{"compound": "RbGaCr2O8", "space_group": "C2/m", "system": "Ba on Rb's site", "method": "r2SCAN with HSE06 band edges", "remark": "further charges may be stable", "zero phonon line (hole capture at charge 0) [eV]": 2.57, "relaxation energy (hole capture at charge 0) [eV]": 0.79, "mean phonon energy (hole capture at charge 0) [meV]": 90, "lower bound on the Huang Rhys factor (hole capture at charge 0)": 8.8, "classical barrier to nonradiative capture (hole capture at charge 0) [eV]": 1.00, "emission peak if radiative (hole capture at charge 0) [eV]": 1.78}
{"compound": "diamond (C)", "system": "Er on C's site", "method": "r2SCAN with HSE06 band edges", "zero phonon line (electron capture at charge 0) [eV]": 2.82, "mean phonon energy (electron capture at charge 0) [meV]": 67, "emission width at 300 K (electron capture at charge 0) [eV]": 0.39}